Calculated properties

Q: What does DFT-r2SCAN give for orthorhombic Mg2MnAs2 (Ibam)?
A: The magnetic moment is 0.00 μB per formula unit.

Q: What does DFT-r2SCAN give for Ti6NbRh5 (Immm)?
A: The magnetic moment is 0.00 μB per formula unit.

Q: What does DFT-PBE give for cubic Ti2MoAl (Fm-3m)?
A: The magnetic moment is 0.00 μB per formula unit.

Q: What does DFT-r2SCAN give for cubic PdSnSe (P213)?
A: The magnetic moment is 0.00 μB per formula unit.

Q: What does r2SCAN+U give for InWO4 (Cmmm) (remark: the magnetic order is undecided)?
A: The magnetic moment is 1.00 μB per formula unit.

Q: What does DFT-r2SCAN give for hexagonal BaThN2 (P63/mmc)?
A: The magnetic moment is 0.00 μB per formula unit.

Task: estimate the DFT-HSE06 result for monoclinic SrFeAl2 (P21/m).
Answer: magnetic moment 0.00 μB per formula unit

Task: estimate the DFT-r2SCAN result for NaNi2O4 (Pc) (remark: the magnetic order is undecided).
Answer: magnetic moment 0.00 μB per formula unit

Task: estimate the DFT-PBE result for tetragonal Mn4Sn2P (I4/mcm) (remark: another spin order may be lower).
Answer: magnetic moment 9.37 μB per formula unit

Task: estimate the r2SCAN+U result for BaLa8CoSi6O26 (P3) (remark: the magnetic order is undecided).
Answer: magnetic moment 3.00 μB per formula unit

Q: What does r2SCAN+U+rVV10 give for Rb3FeBr5 (Ibam)?
A: The magnetic moment is 0.00 μB per formula unit.

Task: estimate the r2SCANh result for C14 ScFe2.
Answer: magnetic moment 3.8 μB per formula unit

Task: estimate the LDA+U result for rhombohedral FeCl2F6 (R-3) (remark: another spin order may be lower).
Answer: magnetic moment 2.00 μB per formula unit

Task: estimate the WC result for tetragonal Mn2HgGa (P4/mmm) (remark: other calculations of this phase find no net moment).
Answer: magnetic moment 5.55 μB per formula unit

Task: estimate the DFT-r2SCAN result for cubic LaCoZn3 (Pm-3m) (remark: another spin order may be lower).
Answer: magnetic moment 1.07 μB per formula unit

Q: What does DFT-r2SCAN give for Gd3Mg3PtGe2 (P-62m)?
A: The magnetic moment is 0.00 μB per formula unit.

Task: estimate the DFT-PBE result for tetragonal LiCo2Sn6 (P4/mbm).
Answer: magnetic moment 0.00 μB per formula unit

Task: estimate the DFT-r2SCAN result for SrCo2NbN3 (P21/c).
Answer: magnetic moment 0.00 μB per formula unit

Q: What does r2SCAN+rVV10 give for rhombohedral Rb3NaSrCl6 (R-3c)?
A: The magnetic moment is 0.00 μB per formula unit.

Q: What does DFT-r2SCAN give for orthorhombic KGe3P3 (Pmc21)?
A: The magnetic moment is 0.00 μB per formula unit.

Task: estimate the DFT-r2SCAN result for cubic Pd3Bi2S2 (I213).
Answer: magnetic moment 0.00 μB per formula unit

Task: estimate the DFT-r2SCAN result for Hf3Cd2B4 (P-3m1).
Answer: magnetic moment 0.00 μB per formula unit

Q: What does DFT-r2SCAN give for monoclinic Ta4Nb4Ru (C2/m)?
A: The magnetic moment is 0.00 μB per formula unit.

Task: estimate the r2SCANh result for monoclinic Cu2GeS3.
Answer: magnetic moment 0.00 μB per formula unit